DFT results

We ran vdW-DF on Rh2Pt2Cu3 [C2/m] and found that its density of states within about 0.2 eV of the Fermi level is 1.041 states/eV per atom.
When SrRh2As2 [I4/mmm] (+1.2% uniaxial strain along [001]) is calculated with AM05, the density of states within about 0.2 eV of the Fermi level is 0.585 states/eV per atom, the energy relative to the unstrained cell is 0.466 meV/atom and the uniaxial stress, positive in tension is 0.615 GPa.
When TiMoSSe3 [P3m1] (+1.6% biaxial strain in the (0001) plane, other dimensions held) is calculated with r²SCAN+D3(BJ), the density of states within about 0.2 eV of the Fermi level is 0.364 states/eV per atom, the energy relative to the unstrained cell is 6.860 meV/atom and the mean in-plane stress, positive in tension is 3.220 GPa.
When palladium gold antimonide (PdAuSb2) [P-3m1] (at a pressure of 2 GPa) is calculated with HSE06 hybrid DFT, the density of states within about 0.2 eV of the Fermi level is 0.318 states/eV per atom and the mean Fermi velocity is 9.157 10⁵ m/s.
We ran DFT (PBEsol) on the Nb-Co-Al compound Nb2Co3Al3 [P4mm] (ε_[110] = +1.5%, uniaxial) and found that its density of states within about 0.2 eV of the Fermi level is 0.707 states/eV per atom, its energy relative to the unstrained cell is 2.297 meV/atom and its uniaxial stress, positive in tension is 3.871 GPa.
When Sn2Si3C4Ge [P3m1] (+1% uniaxial strain along [11-20], other dimensions held) is calculated with OFR2, the density of states within about 0.2 eV of the Fermi level is 0.095 states/eV per atom.
We ran DFT (PBEsol) on the Mg-Y-Sn compound MgYSn2 [P4/mmm] and found that its density of states within about 0.2 eV of the Fermi level is 0.468 states/eV per atom and its mean Fermi velocity is 6.899 10⁵ m/s.
We ran HSE12 on the Mg-Ti-Pd compound MgTiPd4 [Cmmm] (keeping the MgTiAu4 lattice) and found that its density of states within about 0.2 eV of the Fermi level is 0.356 states/eV per atom.
We ran HSE06 hybrid DFT on the Nb-W compound Nb5W [Cmmm] and found that its density of states within about 0.2 eV of the Fermi level is 0.938 states/eV per atom.
When yttrium rhodium cobalt phosphide (YRhCoP2) [I-4m2] (keeping the CaRhCoP2 lattice) is calculated with DFT (PBEsol), the density of states within about 0.2 eV of the Fermi level is 0.571 states/eV per atom, the spin polarisation near the Fermi level is 14.01 % and the largest spin moment on one atom is 0.585 μB.
We ran DFT (PBEsol) on the (010) surface of IrPdGe2 [Pmn21] (11.1 Å film) and found that its density of states within about 0.2 eV of the Fermi level is 0.515 states/eV per atom.
When Hf2CSn MAX phase [P63/mmc] (under +6.75% shear between [1-100] and [0001]) is calculated with DFT-LDA, the density of states within about 0.2 eV of the Fermi level is 0.389 states/eV per atom.
We ran r2SCAN meta-GGA on the Sr-Zn-In compound Sr4ZnIn [P4/mmm] and found that its density of states within about 0.2 eV of the Fermi level is 0.766 states/eV per atom.
When scandium tin arsenide (Sc2SnAs) [R-3m] is calculated with LAK, the density of states within about 0.2 eV of the Fermi level is 0.325 states/eV per atom and the mean Fermi velocity is 5.733 10⁵ m/s.
When NbMoRuPt [F-43m] is calculated with r2SCAN meta-GGA, the density of states within about 0.2 eV of the Fermi level is 1.036 states/eV per atom and the mean Fermi velocity is 3.422 10⁵ m/s.
When yttrium bismuth oxide (Y2BiO2) [I4/mmm] (ε_[100] = +1.2%, uniaxial) is calculated with HSE06 hybrid DFT, the density of states within about 0.2 eV of the Fermi level is 0.104 states/eV per atom.
We ran r2SCAN meta-GGA on lanthanum lutetium iridium sulfide (LaLu5IrS2) [Amm2] and found that its density of states within about 0.2 eV of the Fermi level is 0.824 states/eV per atom.
When the (10-10) face of hafnium gold arsenide (Hf6AuAs2) [P-62m] (film 12.8 angstroms in thickness) is calculated with HSE06 hybrid DFT, the density of states within about 0.2 eV of the Fermi level is 0.654 states/eV per atom.
We ran rev-vdW-DF2 on yttrium gold silicide (Y3Au2Si) [P4/mmm] (keeping the Y3Au2Ga lattice) and found that its density of states within about 0.2 eV of the Fermi level is 0.713 states/eV per atom.
When the La-Pd-Al compound LaPd2Al [Pmmn] is calculated with N12 (remark: doubtful), the density of states within about 0.2 eV of the Fermi level is 0.625 states/eV per atom.
We ran HSE06 hybrid DFT on the Ta-Mo compound Ta5Mo3 [Pmm2] and found that its density of states within about 0.2 eV of the Fermi level is 0.691 states/eV per atom.
When V2TiSiC4 [P3m1] (ε_[0001] = +0.75%, uniaxial) is calculated with MS-PBEl, the density of states within about 0.2 eV of the Fermi level is 0.456 states/eV per atom, the energy relative to the unstrained cell is 0.520 meV/atom and the uniaxial stress, positive in tension is 1.850 GPa.
We ran optB88-vdW on the Ir-Cu compound IrCu5 [R32] and found that its density of states within about 0.2 eV of the Fermi level is 0.448 states/eV per atom.
When calcium silver germanide (CaAg6Ge2) [P4/mmm] (keeping the CaAg6Sn2 lattice) is calculated with r²SCAN-L, the density of states within about 0.2 eV of the Fermi level is 0.300 states/eV per atom.
When Hf3Zn5 [Pmmm] is calculated with DFT-LDA, the density of states within about 0.2 eV of the Fermi level is 0.622 states/eV per atom.
We ran revTPSS on potassium rhenium bromide (KReBr6) [R-3] and found that its density of states within about 0.2 eV of the Fermi level is 0.588 states/eV per atom, its spin polarisation near the Fermi level is 100 % and its largest spin moment on one atom is 1.605 μB.
We ran DFT (PBEsol) on the Hf-Ni-Sn compound HfNi6Sn [P-6m2] and found that its density of states within about 0.2 eV of the Fermi level is 0.457 states/eV per atom, its shear modulus (Hill average) is 71.47 GPa, its Young's modulus (Hill average) is 191.2 GPa, its elastic constant C11 is 297.0 GPa, its elastic constant C12 is 154.3 GPa and its elastic constant C13 is 130.1 GPa.
We ran DFT (PBEsol) on the (111) face of Rh-Ni compound RhNi3 [Pm-3m] (film 8.2 angstroms in thickness) (remark: doubtful) and found that its density of states within about 0.2 eV of the Fermi level is 1.748 states/eV per atom.
We ran DFT (PBEsol) on titanium ruthenium molybdenum carbide (Ti2RuMoC4) [P2/m] and found that its density of states within about 0.2 eV of the Fermi level is 0.345 states/eV per atom, its shear modulus (Hill average) is 188.2 GPa, its Young's modulus (Hill average) is 470.5 GPa, its Poisson's ratio (Hill average) is 0.250, its longitudinal speed of sound in a polycrystal is 8.862 km/s and its transverse speed of sound in a polycrystal is 5.117 km/s.
When TiNb2Ge2 [P4/mbm] (on the lattice of TiNb2Si2) is calculated with MS-B86bl, the density of states within about 0.2 eV of the Fermi level is 0.298 states/eV per atom.
We ran DFT-LDA on Pt4NiAu [P4/mmm] and found that its density of states within about 0.2 eV of the Fermi level is 1.423 states/eV per atom, its spin polarisation near the Fermi level is -3.08 % and its largest spin moment on one atom is 0.260 μB.
We ran LAK on A15 Mo3Pt (at a pressure of 20 GPa) and found that its density of states within about 0.2 eV of the Fermi level is 1.006 states/eV per atom.